We ran PBE+U on Li5Ni2Mn5O12 (C2, monoclinic) (remark: another spin order may be lower) and found that its net moment per formula unit is 24.0 μB.